Simulation summary

## Hg₄CdMgTe₆ (P3m1), under biaxial strain of +1% in the (0001) plane
DFT (PBEsol) results
E(ε) − E(0): 1.552 meV atom⁻¹
mean in-plane stress (negative in compression): 0.706 GPa